Calculated properties

DFT (r2SCAN) gives Mg2Ga8Al (space group P4/mmm) a formation energy per atom of 0.0 eV/atom.
DFT (r2SCAN) predicts that Ag₅Al (space group P2/m, no. 10) has a plasma frequency ωp of 7.43 eV, an rms Fermi velocity ⟨v_F²⟩^(1/2) of 11.7 ×10⁵ m/s, a ρ·λ of 10.9 ×10⁻¹⁶ Ω m², a smallest intraband plasma frequency of 7.10 eV, a highest plasma frequency ωp in any direction of 7.70 eV and a ρλ product along the best axis of 10.5 ×10⁻¹⁶ Ω m².
r²SCAN with spin–orbit coupling predicts that electrons in Cs3CdBr5 (space group I4/mcm) has a maximum S²σ/τ at 300 K of 2.8 ×10¹⁰ W/(m K² s), a maximum S²σ/τ at 600 K of 7.0 ×10¹⁰ W/(m K² s) and a maximum S²σ/τ at 900 K of 10 ×10¹⁰ W/(m K² s).
DFT (r2SCAN) gives a dilute Mn impurity in FeNi₃ (space group I4/mmm, no. 139) (remark: it replaces Fe) a solution enthalpy at the solid solubility limit of 0.77 eV, a volume change ΔV of 1.4 Å³ per solute atom and a solute magnetic moment of 3.5 μB.
DFT (PBEsol) predicts that Ti₄CrGa₁₄Ge (space group I4/m, no. 87) has a formation energy per atom of -0.3 eV/atom.
DFT (r2SCAN) predicts that VPt₂Al₄ (space group R-3m, no. 166) has a real dielectric function ε1(633 nm) of 3.0 and an imaginary part of the dielectric function at 633 nm of 9.8.
r²SCAN+rVV10 with HSE06 band edges predicts that rhombohedral NaInSe₂ (01-12) covered by cubic SrS (100), fit 2 has a VBO (SrS − NaInSe₂) of 1.09 eV and a CBO (SrS − NaInSe₂) of 2.73 eV.
DFT (r2SCAN) gives Th2C2As (space group C2/m) a cell volume per atom of 20 A^3/atom.
r²SCAN+rVV10 predicts that SrLaI₅ (space group P2₁/m, no. 11) has an energy above the ground-state hull of 49 meV atom⁻¹, a cohesive energy (E_coh) of 3.72 eV/atom, a calculated density of 4.81 g/cm3 and a DFT+SOC formation energy of -1.780 eV/atom.
WC predicts that LaNi₄In (space group Cmmm, no. 65) (remark: doubtful: it includes the strain energy of another functional's geometry) has a formation energy per atom of -0.3 eV/atom.
DFT (r2SCAN) predicts that tetragonal Ba2YCu3O6 (space group P4/mmm) has an O 2p orbital occupancy per atom of 5.2 and an occupied O 2p band center relative to the valence band maximum of -3.27 eV.
DFT (r2SCAN) gives the TiIr (010) surface (space group Cmcm, no. 63) (12.2 Å film) a mean nearest-neighbor separation of 2.623 angstrom, a distance between the top and bottom atomic planes of the slab of 10.74 angstrom and a min. internuclear distance of 2.515 angstrom.
DFT (r2SCAN) gives Ta2Ir2In (space group P4/mbm) a NN Ta–Ir separation of 2.70 angstrom and a shortest In–In distance of 2.92 angstrom.
DFT (r2SCAN) gives InTiS₂ (space group R-3m, no. 166) a L* of 78, an a* value of -2, a b* value of 9 and a CIELAB chroma C* of 9.
r²SCAN+rVV10 predicts that melt-quenched amorphous 74.6HfO₂-11.2Ta₂O₅-7.1Y₂O₃-7.1SiO₂ (mol%) (remark: a learned potential made the glass; this method failed its lab check; its conductivities tend to be low) has a 100 K thermal conductivity by the Allen-Feldman (AF) method of 0.395 W/m·K, a 150 K thermal conductivity by the Allen-Feldman (AF) method of 0.540 W/m·K, a 200 K thermal conductivity by the Allen-Feldman (AF) method of 0.649 W/m·K, a 250 K thermal conductivity by the Allen-Feldman (AF) method of 0.729 W/m·K, a 400 K thermal conductivity by the Allen-Feldman (AF) method of 0.861 W/m·K and a 500 K thermal conductivity by the Allen-Feldman (AF) method of 0.902 W/m·K.
r²SCAN with HSE06 band edges gives O-terminated diamond (001) with a NbTe₂ overlayer (remark: this method failed its lab check) an n-type Schottky barrier height of 2.06 eV and a p-type Schottky barrier height of 3.23 eV.
DFT (PBEsol) gives BaZnGe (space group P6₃/mmc, no. 194) (+2.4% biaxial strain in the (0001) plane) a lowest zone-center optical phonon frequency (negative if imaginary) of 63.96 cm⁻¹.
at 0 K, r²SCAN gives BaSr₃Sn₄O₁₂ (space group Pm, no. 6) a max. clamped EO coefficient rij of 0.48 pm/V, a clamped (n³r/ε)_max with ε along the field of 0.21 pm/V and a largest product of refractive index cubed and clamped Pockels coefficient of 4.0 pm/V.
r²SCAN+rVV10 gives Ba₂InAsO (space group P2₁/m, no. 11) an energy above the ground-state hull of 71 meV atom⁻¹, a cohesive energy (E_coh) of 4.27 eV/atom and a calculated density of 5.57 g/cm3.
DFT (r2SCAN) predicts that Cu₂FeSiS₄ (space group Pmn2₁, no. 31) (remark: without LO-TO splitting) has a highest optical phonon frequency at Γ of 506 cm⁻¹.
DFT (r2SCAN) predicts that Li₄RhIrGa₂ (space group P-4m2, no. 115) has a density of states at the Fermi energy including spin-orbit interaction of 0.30 per eV per atom.
derived from AMSET without the carriers' screening of phonons (r²SCAN's bands fitted to HSE06's, with spin-orbit coupling), and from the phonons' Boltzmann equation (r²SCAN) predicts that LiZrPdIn (space group F-43m) (temperature: 600, bands: hse06, carriers: holes, doping: 19) has a figure of merit zT at 600 K and optimal hole doping, with κl scaled from its 300 K value of 0.84.
DFT (r2SCAN) gives BaAgSn₃ (space group I4mm, no. 107) a formation energy per atom of -0.4 eV/atom.
DFT (r2SCAN) predicts that LaZnGeO (space group P4/nmm, no. 129) has a Ge 4s orbital occupancy per atom of 1.6, an occupied Ge 4s band center relative to the Fermi level of -8.21 eV, a Ge 4p orbital occupancy per atom of 3.5, an occupied Ge 4p band center relative to the Fermi level of -2.10 eV, an O 2p orbital occupancy per atom of 4.7 and an occupied O 2p band center relative to the Fermi level of -3.80 eV.
HSE06+BSE gives Na₂SnF₆ (space group P-31m, no. 162) a ground-state direct-exciton binding energy of 3.060 eV, an E_opt (first bright exciton) of 5.153 eV and an index of refraction at 589 nm (excitons included) of 1.455.
r²SCAN+rVV10 predicts that AuPClF₃ (space group Pnma, no. 62) has an average phonon frequency of the Au atoms of 82 cm⁻¹, an average phonon frequency of the P atoms of 540 cm⁻¹, an average phonon frequency of the Cl atoms of 168 cm⁻¹ and an average phonon frequency of the F atoms of 362 cm⁻¹.
DFT (PBE) predicts that K₂Mn(SO₄)₂·2H₂O (space group P-1, no. 2) has a formation energy per atom of -1.5 eV/atom. Measurements on K2Mn(SO4)2(H2O)2 (phase not stated) find a formation enthalpy of -743.7 kcal/mol, or -1.697 eV/atom (298 K).
DFT (r2SCAN) predicts that TiNb₆Mn₂ (space group C2/m, no. 12) has a N(EF) of 0.99 per eV per atom.
r²SCAN+U predicts that V₂SiO₄ (space group Fd-3m, no. 227) (temperature: 300, grain: 20) (remark: without scattering by spins) has a maximum directional κL at 300 K from the r2SCAN+U phonon Boltzmann transport equation of 35.50 W/m·K, a r2SCAN+U BTE mean phonon thermal conductivity at 300 K neglecting phonon-isotope scattering of 35.57 W/m·K, a lattice thermal conductivity along the a axis at 300 K from the Boltzmann transport equation with r2SCAN+U of 35.50 W/m·K, a lattice contribution to the thermal conductivity along b at 300 K (Peierls–Boltzmann equation, r2SCAN with a Hubbard U correction) of 35.50 W/m·K and a c-axis lattice thermal conductivity at 300 K from the Boltzmann transport equation with r2SCAN+U of 35.50 W/m·K.
DFT (r2SCAN) predicts that CaPtAu₂Ga₄ (space group R-3m, no. 166) has a Ga 4p orbital occupancy per atom of 2.2 and an occupied Ga 4p band center relative to the Fermi level of -3.72 eV.
r²SCAN+U gives Mn₂VF₆ (space group P4₂/mnm, no. 136) a principal EFG component Vzz at the Mn site of 2.63 ×10²¹ V/m², an asymmetry parameter η of the Mn EFG tensor of 0.23, an absolute value of eQV_zz/h at the manganese nucleus of 21.0 MHz, a highest pure quadrupole resonance frequency of manganese of 6.24 MHz, a principal EFG component Vzz at the V site of 1.31 ×10²¹ V/m² and an asymmetry parameter η of the V EFG tensor of 0.59.
DFT (r2SCAN) gives amorphous Hf90Al10 oxide (remark: a learned potential made the glass) a dielectric constant κ (static) of 17.763.